DFT results

r²SCAN run on YNp2 (space group Cmmm) finished: energy of formation = 0.2 eV per atom
HSE run on MgGa2SnAs4 (space group I-42m), Zn on Ga's site finished: transition level above valence band (0/-1) = 0.03 eV, transition level below conduction band (0/-1) = 1.14 eV
r²SCAN run on Co3Ge4 (space group Pnma) finished: states at the Fermi level = 0.18 per eV per atom
r²SCAN run on MoRuP (space group P-62m) finished: colour CIELAB (L*) = 81, colour CIELAB (a*) = -1, colour CIELAB (b*) = 4, colour CIELAB (C*) = 4
r2SCAN+rVV10 run on Gd2GePo (space group R-3m) finished: calculated band gap with spin-orbit coupling = 0.00 eV
HSE run on In2GaAlP4 (space group Pm), -2% [010] uniaxial strain finished: lowest optical phonon at the zone centre (negative if imaginary) = 57.20 cm⁻¹
r2SCAN+U run on KBaCoF6 (space group F-43m) finished: electronic permittivity = 2.40, lowest optical vibration at Γ = 86 cm⁻¹, highest vibration at Γ, with the longitudinal shift = 626 cm⁻¹
HSE run on K3Ta2BiO9 (space group P-3m1), +2.25% biaxial strain in the (0001) plane, other dimensions held finished: lowest optical phonon at the zone centre (negative if imaginary) = 57.08 cm⁻¹